Simulation summary

crystal, functional, remark, result
In0.3125Ga0.6875As0.125Sb0.875/In0.5Al0.5As0.4375Sb0.5625 heterojunction grown on GaSb(001), HSE06 with spin–orbit coupling, -, CBO (In0.5Al0.5As0.4375Sb0.5625 − In0.3125Ga0.6875As0.125Sb0.875) 0.238 eV; VBO (In0.3125Ga0.6875As0.125Sb0.875 − In0.5Al0.5As0.4375Sb0.5625) 0.432 eV; calculated energy gap of In0.3125Ga0.6875As0.125Sb0.875 0.333 eV; calculated energy gap of In0.5Al0.5As0.4375Sb0.5625 1.00 eV
LaScO3/PbHf0.5Ti0.5O3 on PbHf0.5Ti0.5O3(001), a dielectric-dependent hybrid with spin–orbit coupling, this method failed a lab check: barrier for electrons, CBO (PbHf0.5Ti0.5O3 − LaScO3) -1.963 eV
InxAl1−xN (x = 0.125)/AlxGa1−xN (x = 0.5) heterojunction grown on GaN(0001), HSE06 with spin–orbit coupling, -, CBO (Al0.5Ga0.5N − In0.125Al0.875N) -0.056 eV; calculated energy gap of In0.125Al0.875N 4.338 eV; calculated energy gap of Al0.5Ga0.5N 4.121 eV
β-Al0.75In0.5Ga0.75O3/β-Al0.25In0.5Ga1.25O3 heterojunction grown on β-Al0.75In0.5Ga0.75O3(001), a dielectric-dependent hybrid with spin–orbit coupling, -, CBO (β-Al0.25In0.5Ga1.25O3 − β-Al0.75In0.5Ga0.75O3) -0.194 eV; calculated energy gap of β-Al0.75In0.5Ga0.75O3 4.942 eV; calculated energy gap of β-Al0.25In0.5Ga1.25O3 4.629 eV
ZnTe/MgSe1−xTex (x = 0.1875) heterojunction grown on GaSb(001), HSE06 with spin–orbit coupling, -, CBO (MgSe0.8125Te0.1875 − ZnTe) -0.246 eV; VBO (ZnTe − MgSe0.8125Te0.1875) 1.248 eV; calculated energy gap of ZnTe 1.959 eV; calculated energy gap of MgSe0.8125Te0.1875 2.961 eV
β-AlGaO3/β-(AlxGa1−x)2O3 (x = 0.625) heterojunction grown on β-Ga2O3(010), a dielectric-dependent hybrid with spin–orbit coupling, -, CBO (β-Al1.25Ga0.75O3 − β-AlGaO3) 0.187 eV; calculated energy gap of β-AlGaO3 6.116 eV; calculated energy gap of β-Al1.25Ga0.75O3 6.367 eV
ZnS0.3125Se0.5625Te0.125/CdxMg1−xS (x = 0.25) heterojunction grown on GaAs(001), HSE06 with spin–orbit coupling, -, CBO (Cd0.25Mg0.75S − ZnS0.3125Se0.5625Te0.125) 0.096 eV; VBO (ZnS0.3125Se0.5625Te0.125 − Cd0.25Mg0.75S) 1.467 eV; calculated energy gap of ZnS0.3125Se0.5625Te0.125 2.142 eV; calculated energy gap of Cd0.25Mg0.75S 3.705 eV
PbTixGe1−xO3 (x = 0.75)/BiAlxSc1−xO3 (x = 0.25) heterojunction grown on SrTiO3(001), a dielectric-dependent hybrid with spin–orbit coupling, this method failed a lab check: barrier for electrons, CBO (BiAl0.25Sc0.75O3 − PbTi0.75Ge0.25O3) 0.906 eV